DFT results

formula  space group  system  theory  remark  result
barium ruthenium indium oxide Ba₂RuInO₆  No. 225  -  HSE06  not the ground state  electron effective mass 1.51 mₑ
CsAlF4·2H2O  C2/c  at 300 K  r2SCAN  -  lattice thermal conductivity 1.2 W/(m·K); lattice thermal conductivity κ_pure of isotopically pure material 1.2 W/(m·K); lattice contribution to the thermal conductivity with 100 nm grains 1.1 W/(m·K); lattice thermal diffusivity 0.54 mm²/s; heat capacity at constant volume (Cv) 2.14 MJ/(m³ K)
BaCu6Ge2S8  Pbcm  N on S's site, site 4d at 0.42 0.77 0.25  DD-RSH-CAM  further charges may be stable  (0/-) thermodynamic transition level above the valence band edge 0.69 eV; (0/-) thermodynamic transition level below the conduction band edge 1.90 eV
Be4CdTe5  I-4m2  -1.6% uniaxial strain along [001]  r2SCAN  -  volume 24.7 Å3/atom
Sc4Pd3Cu  P4/mmm  (100) surface, ending in Pd3Cu over 4 Sc  r2SCAN  -  electron work function 4.39 eV
indium aluminum antimonide In₃Al₄Sb₇  No. 160  -  HSE06  doubtful: it includes the strain energy of another functional's geometry  E_form -0.24 eV atom⁻¹
Mn₅Fe₂Ni₇ intermetallic  No. 123  biaxially strained by +1.2% in the (001) plane  r2SCAN  -  DOS within ~0.4 eV of EF 0.611 states/eV per atom; spin polarisation near the Fermi level -52.28 %; highest spin magnetic moment among all atomic sites 3.898 Bohr magnetons; E_strained − E_unstrained 1.997 meV per atom; mean in-plane stress (negative in compression) 3.189 GPa
Ca₂Pt₂Al₃ intermetallic  No. 12  -  r2SCAN  -  DOS(EF) 0.32 per eV per atom
Cu₂CdGeSe₄  No. 31  (010) surface, slab thickness = 13.7 Å  r2SCAN  -  surface ionization energy 5.12 eV
Ba3Pt2O9  R-3c  at 300 K  r2SCAN  metallic, and in good metals electrons carry most of the heat; the lattice part leaves out scattering by electrons, so may be too high  lattice thermal conductivity 2.2 W/(m·K); lattice thermal conductivity κ_pure of isotopically pure material 2.2 W/(m·K); lattice contribution to the thermal conductivity with 100 nm grains 1.7 W/(m·K); lattice thermal diffusivity 0.93 mm²/s; heat capacity at constant volume (Cv) 2.36 MJ/(m³ K); anharmonic linewidth/frequency (heat-capacity-weighted, %) 1.9
thallium scandium plutonium sulfide Tl₃ScPu₂S₆  No. 12  -  r2SCAN+rVV10  -  electric field gradient (EFG) Vzz at scandium nuclei 0.51 ×10²¹ V/m²; electric field gradient asymmetry η at the scandium nucleus 0.34; absolute value of the nuclear quadrupole coupling constant of scandium 2.73 MHz; highest nuclear quadrupole resonance frequency of scandium 0.578 MHz
strontium rhodium gallium arsenide Sr₂Rh₄GaAs₃  No. 115  -  r2SCAN  -  electric field gradient (EFG) Vzz at strontium nuclei 1.21 ×10²¹ V/m²; electric field gradient asymmetry η at the strontium nucleus 0.66; absolute value of the nuclear quadrupole coupling constant of strontium 8.95 MHz; highest nuclear quadrupole resonance frequency of strontium 1.44 MHz; electric field gradient (EFG) Vzz at gallium nuclei -3.71 ×10²¹ V/m²; electric field gradient asymmetry η at the gallium nucleus 0.00
calcium yttrium oxide CaY₂O₂  No. 139  -  r2SCAN+rVV10  -  imaginary part of the dielectric constant due to interband transitions at 3 eV 0.76; imaginary part of the dielectric constant due to interband transitions at 5 eV 3.4
Cu₂Au₆Sn intermetallic  No. 12  -  HSE06  -  computed band-gap energy 0.00 eV
HfSeHBr  -  free-standing 2D crystal  EV93  doubtful  electron affinity (EA) 3.43 eV
hafnium zirconium bismuth antimonide HfZr₃Bi₂Sb₂  No. 156  -  r2SCAN+rVV10  -  bulk elastic modulus 97 GPa
ytterbium palladium germanide Yb₃Pd₄Ge₄  No. 71  -  r2SCAN  -  E_form -0.85 eV atom⁻¹
PtCdIn intermetallic  No. 129  -  r2SCAN  -  E_form -0.46 eV atom⁻¹
barium ytterbium silver sulfide Ba₂YbAg₅S₆  No. 12  -  r2SCAN  -  electric field gradient (EFG) Vzz at barium nuclei 1.54 ×10²¹ V/m²; electric field gradient asymmetry η at the barium nucleus 0.77; absolute value of the nuclear quadrupole coupling constant of barium 8.81 MHz; highest nuclear quadrupole resonance frequency of barium 4.82 MHz
α-Al₂O₃  -  Zn–vacancy complex (ZnAl–VAl)  r2SCAN  Zn_Al–v_Al can rearrange into a lower defect  (-/2-) thermodynamic transition level above the valence band edge 1.16 eV; (2-/3-) thermodynamic transition level above the valence band edge 1.35 eV
zirconium sulfide ZrS₂  No. 166  P atom occupying a S lattice site (PS), 6c position, (x, y, z) = (0, 0, 0.38)  r2SCAN+rVV10 with HSE06 band edges  -  (+/0) thermodynamic transition level above the valence band edge 0.37 eV; (+/0) thermodynamic transition level below the conduction band edge 1.27 eV; (0/-) thermodynamic transition level above the valence band edge 0.61 eV; (0/-) thermodynamic transition level below the conduction band edge 1.02 eV
Ba₂Ti₆O₁₁N₂  No. 8  -  r2SCAN  signs depend on the cell's orientation  piezoelectric charge constant (d11) 0.8 pC/N; piezoelectric charge constant (d12) 0.3 pC/N; piezoelectric charge constant (d13) -1.2 pC/N; piezoelectric charge constant (d15) 3.6 pC/N; piezoelectric charge constant (d24) 7.2 pC/N; piezoelectric charge constant (d26) -0.3 pC/N
VFe6Ge  P4/mmm  -  r2SCAN  -  magnetization M 1.58 μB per atom
thallium technetium bromide TlTcBr₆  No. 12  -  r2SCAN with spin–orbit coupling  -  magnetocrystalline anisotropy energy per unit volume 0.22 MJ/m³; anisotropy energy E_ani 0.33 meV per magnetic atom
Ni₂PtAl intermetallic  No. 123  -  r2SCAN  -  G-modulus 105 GPa; Young's modulus 270 GPa; ν 0.29; D_calc 11.4 g/cc; bulk modulus B 215 GPa; universal elastic anisotropy (AU) 0.73
ZrCoRhZn intermetallic  No. 216  -  r2SCAN  -  number of electrons in occupied 3d states per Zn atom 9.9; EF-referenced center of mass of the occupied Zn 3d partial DOS -6.97 eV
Nb(S₂)(P₂S₆)  No. 64  positive charge carriers (holes)  HSE06 with spin–orbit coupling  The holes are so heavy that they may hop rather than move in bands, which the calculation assumes  Seebeck coefficient S at T = 300 K and doping concentration 1e+18 cm⁻³ 709 μV K⁻¹; Seebeck coefficient S at T = 300 K and doping concentration 1e+19 cm⁻³ 510 μV K⁻¹; Seebeck coefficient S at T = 300 K and doping concentration 1e+20 cm⁻³ 310 μV K⁻¹; Seebeck coefficient S at T = 300 K and doping concentration 1e+21 cm⁻³ 95 μV K⁻¹
VHBrCl₆  No. 1  -  r2SCAN+rVV10  -  magnetization M 0.00 μB per atom
barium palladium sulfide BaPd₂S₄  No. 11  biaxially strained by -0.8% in the (001) plane  GW (G₀W₀@PBE)  -  computed band-gap energy 1.55 eV
tungsten oxide WO₃  No. 14  (010) surface, terminated by W over O, from the bulk band edges  r2SCAN  -  surface electron affinity (EA) 6.46 eV
iron tin chloride Fe₂SnCl₈  No. 12  -  r2SCAN+U+rVV10  -  volume 27.9 Å3/atom
C₁₆H₂₂N₂O₄S  No. 1  -  r2SCAN+rVV10  -  hole band mass in a direction inclined at 7° to [100] 0.81 mₑ; hole effective mass at 9° from the normal to the ac plane 5.5 mₑ